Calculated properties

Q: What does DFT (PBEsol) give for monoclinic Zr2InTe4 (space group P2/m) (wavelength: 555, thickness: 200)?
A: The color coordinate b* is -5, the C* is 5, the flat-surface absorptance averaged over the solar spectrum is 59 %, the T_vis (daylight, 200 nm thick film) is 0.00 %, the hyperbolic bandwidth is 0.10 eV and the reflectance contrast between polarisations at 555 nm is 14 points.